Task: estimate the HSE result for Au2Ti (I4/mmm, no. 139).
Answer: volume of the unit cell (Z = 2) 102.7 Å³

Task: estimate the r²SCAN result for ZnBeSe2 (I-42d, no. 122).
Answer: volume of the unit cell (16 atoms) 316.5 Å³ and volume per atom 19.78 Å³

Task: estimate the r²SCAN result for Y3LaPo4 (Pm-3m, no. 221).
Answer: volume of the unit cell 265.1 Å³, number of atoms in the cell 8 and volume per atom 33.14 Å³

Q: What does DFT-LDA give for Nb2La3N6 (I4/mmm, no. 139)?
A: The volume of the unit cell is 320.3 Å³ and the number of formula units Z is 2.

Q: What does r²SCAN give for Ga2Zn4La3 (C2/m, no. 12)?
A: The volume of the unit cell (18 atoms) is 419.2 Å³ and the volume per atom is 23.29 Å³.

Task: estimate the PET-MAD-S 1.6 (machine-learned potential) result for HfBaP2 (C2/m, no. 12).
Answer: volume of the unit cell 195.8 Å³ and number of atoms in the cell 8

Q: What does MACE-MPA-0 (machine-learned potential) give for Ni5Co3 (I-4m2, no. 119)?
A: The volume of the unit cell is 175.4 Å³ and the number of atoms in the cell is 16.

Q: What does rVV10 give for VHf2Te6 (C2/m, no. 12)?
A: The volume of the unit cell (18 atoms) is 550.0 Å³.

Q: What does GGA-PBEsol give for Cu2ZrBi2 (P-3m1)?
A: The volume of the unit cell (Z = 1) is 113.8 Å³.

Q: What does PET-OMat-S (machine-learned potential) give for MnCu2Ba2O2Se2 (I4/mmm, no. 139)?
A: The volume of the unit cell is 347.8 Å³, the number of atoms in the cell is 18 and the volume per atom is 19.32 Å³.

Task: estimate the r²SCAN result for CaNi5 (P6/mmm).
Answer: volume of the unit cell 80.10 Å³ and number of formula units Z 1

Task: estimate the GGA-PBEsol result for NbMoAs2 (P-3m1, no. 164).
Answer: volume of the unit cell 65.77 Å³ and number of formula units Z 1